Simulation summary

| formula | symmetry | system | functional | remark | result | measured |
|---|---|---|---|---|---|---|
| Ti3InN | Pmmm | - | r²SCAN | - | crystal density 6.016 g/cm^3; average distance from each atom to its closest neighbor 2.240 Å; lattice constant a 3.103 Å; length of lattice vector b 4.036 Å; unit-cell edge length c 6.004 Å; average nearest-neighbor distance at the 2-coordinate Ti site 2.060 Å | Ti3InN (cubic, Pm-3m): density 6.15 g/cm³ (X-ray density) |
| Hf2PdAl | P4/nmm | - | r²SCAN | - | d_NN(Hf–Pd) 2.75 Å; d_NN(Pd–Al) 2.78 Å; d_NN(Hf–Hf) 3.06 Å | - |
| AgFe2SbTe4 | Aem2 | -2.4% biaxial strain in the (001) plane | HSE | doubtful | calculated E_g 0.28 eV | - |
| Ba3Ag2Ga9 | Immm | - | r²SCAN | - | average volume per atom 22.9 Å³ per atom | - |
| Rb3CoAg2H9 | R-3m | - | r²SCAN | - | principal component of the electric field gradient at the cobalt site 2.51 ×10²¹ V/m²; Co quadrupolar asymmetry parameter η_Q 0.00; Co quadrupolar coupling magnitude 25.5 MHz; maximum cobalt nuclear quadrupole resonance (NQR) frequency 5.47 MHz; principal component of the electric field gradient at the silver site -8.84 ×10²¹ V/m²; Ag quadrupolar asymmetry parameter η_Q 0.00 | - |
| Na2AlCrF8 | Cmmm | - | r2SCAN+U shifted to the HSE06 gap | - | refractive index for 589 nm light polarised parallel to the a-axis 1.43; n_b(589 nm) 1.39; RI at 589 nm (along c) 1.43 | - |
| YZn4Si2 | Cmmm | - | r²SCAN | - | ω_p 4.94 eV; RMS Fermi velocity 7.92 ×10⁵ m/s; interconnect figure of merit ρλ 17.2 ×10⁻¹⁶ Ω m²; ħω_p,min 4.32 eV; maximum Drude plasma frequency 5.68 eV; ρ × λ (best axis) 12.6 ×10⁻¹⁶ Ω m² | - |
| ScCu4In | F-43m | electrons | HSE06 + SOC | - | peak relaxation-time-normalized power factor at 300 K 2.4 ×10¹⁰ W/(m K² s); peak relaxation-time-normalized power factor at 600 K 11 ×10¹⁰ W/(m K² s); peak relaxation-time-normalized power factor at 900 K 25 ×10¹⁰ W/(m K² s) | - |
| ScCoGa2 | Cmcm | - | r²SCAN | - | E_form -0.50 eV/atom | - |
| CsCl-type LuCd | - | (110)-oriented surface, 15.3 Å slab | WC | doubtful: it includes the strain energy of another functional's geometry | surface energy σ 1.18 J/m2 | - |
| rock-salt indium monophosphide | - | -1.5% strain applied along the [111] axis | r²SCAN | - | wavenumber of the lowest-lying optical phonon at the Brillouin zone centre (negative if imaginary) 160.0 1/cm | - |
| FrAsS3 | Immm | - | r2SCAN+rVV10 | - | energy above the ground-state hull 32 meV per atom; crystal density 4.12 g/cm^3; formation energy per atom including spin-orbit coupling -0.598 eV/atom | - |
| Co3Ni4Pd | R-3m | (0001) surface | r²SCAN | - | surface energy σ 1.97 J/m2 | - |
| cubic dimagnesium germanide | - | magnesium self-interstitial, in the growth regime where the defect forms most readily | r2SCAN with HSE06 band edges | further charges may be stable | defect formation energy ΔH_D,q (q = +2, E_F = E_V) 0.64 eV; defect formation energy ΔH_D,q (q = +1, E_F = E_V) 1.11 eV; defect formation energy ΔH_D,q (q = 0, E_F = E_V) 1.61 eV | - |
| LaO(O2) | Cmcm | - | r²SCAN | - | crystal density 5.76 g/cm^3; energy relative to competing phases 59 meV per atom; atomisation energy per atom 5.42 eV/atom | - |
| TaV2O6 | Amm2 | - | r2SCAN+U | - | elastic constant C44 53.7 GPa; elastic constant C55 130 GPa; elastic constant C66 118 GPa | - |
| MnGe | P213 | - | CHGNet 0.3.0 (machine-learned potential) | - | wavenumber of the lowest-lying optical phonon at the Brillouin zone centre (negative if imaginary) 52.81 1/cm | - |
| Tl4HoTm3S8 | R-3m | - | r2SCAN+rVV10 | - | average electron effective mass 0.85 mₑ | - |
| Sr2Ga3Al5 | P-4m2 | - | r²SCAN | - | ω_p 4.17 eV; RMS Fermi velocity 7.97 ×10⁵ m/s; interconnect figure of merit ρλ 24.5 ×10⁻¹⁶ Ω m²; ħω_p,min 2.06 eV; maximum Drude plasma frequency 4.89 eV; ρ × λ (best axis) 18.3 ×10⁻¹⁶ Ω m² | - |
| GeO2 | Ama2 | holes | r2SCAN + SOC | The holes are so heavy that they may hop rather than move in bands, which the calculation assumes | thermoelectric power (TEP) at 300 K with doping of 1e+18 per cubic centimetre 781 μV/K; thermoelectric power (TEP) at 300 K with doping of 1e+19 per cubic centimetre 583 μV/K; thermoelectric power (TEP) at 300 K with doping of 1e+20 per cubic centimetre 387 μV/K; thermoelectric power (TEP) at 300 K with doping of 1e+21 per cubic centimetre 208 μV/K | - |
| Li3Mn2CrO6 | C2/m | - | HSE | - | maximum absolute site-projected moment within Mn spheres 3.28 Bohr magnetons; maximum absolute site-projected moment within Cr spheres 2.42 Bohr magnetons | - |
| calcium pyrovanadate (Ca2V2O7) | P-1 | (100)-oriented surface | r²SCAN | - | surface energy σ 0.49 J/m2 | - |
| BiMg2O4 | C2/m | - | r²SCAN | - | E_form -2.05 eV/atom | - |
| In(SeO3)(OH) | P-1 | fluorine dopant on an oxygen site, 2i site at (0.35, 0.88, 0.31), under the growth conditions most favorable for the defect | r2SCAN with HSE06 band edges | further charges may be stable | defect formation energy ΔH_D,q (q = +1, E_F = E_V) -1.90 eV; defect formation energy ΔH_D,q (q = 0, E_F = E_V) 1.41 eV; defect formation energy ΔH_D,q (q = -1, E_F = E_V) 4.87 eV | - |
| Ru3IrCo3 | R3m | - | GGA-PBEsol | - | E_form 0.16 eV/atom | - |
| SrCoF6 | C2/m | - | HSE | - | calculated smallest valence-to-conduction band separation at the same k-point 3.66 eV | - |
| W2SiGe | Cmmm | - | r²SCAN | - | average volume per atom 14.9 Å³ per atom | - |
| BaFeH2P3O11 | P1 | - | r2SCAN+U | - | Curie point 7.5 K; mean-field transition temperature T_MF 20 K; Curie–Weiss temperature -20 K; bandwidth of the spin-wave dispersion 2.1 meV | - |
| Cs2CdGe3Se8 | P212121 | - | PBE+D3 | - | E_form -0.62 eV/atom | - |
| LiBa2Fe2N3 | C2/c | - | r2SCAN, at 300 K with vibrations | - | vibrationally corrected r²SCAN volume at 300 K 17.42 Å³ per atom | - |
| CuHg2GaSe4 | I-42m | - | r2SCAN+rVV10 | - | density of states at the Fermi level 0.003 per eV per atom | - |
| Ni3V2O8 | Cmce | - | r2SCAN+U | - | electron effective mass m_e* along the a direction 4.3 mₑ; effective mass of electrons along the crystallographic b axis 7.4 mₑ; electron mass parallel to the c-axis 9.1 mₑ | - |